{"formula": "BiSF", "sg": "P4/nmm", "case": "on the lattice of YSF", "xc": "PET-OMAD-S+D3(BJ) (machine-learned potential)", "Voigt–Reuss–Hill shear modulus [GPa]": 61.77, "VRH-averaged elastic modulus E [GPa]": 165.7, "elastic stiffness coefficient c11 [GPa]": 234.1, "elastic stiffness coefficient c12 [GPa]": 152.4, "elastic stiffness coefficient c13 [GPa]": 136.0, "elastic stiffness coefficient c33 [GPa]": 252.1}
{"formula": "BaCuSiGe2", "sg": "I4mm", "xc": "PET-OMat-S (machine-learned potential)", "Voigt–Reuss–Hill shear modulus [GPa]": 34.59, "VRH-averaged elastic modulus E [GPa]": 88.00, "elastic stiffness coefficient c11 [GPa]": 98.86, "elastic stiffness coefficient c12 [GPa]": 52.76, "elastic stiffness coefficient c13 [GPa]": 44.48, "elastic stiffness coefficient c33 [GPa]": 98.34}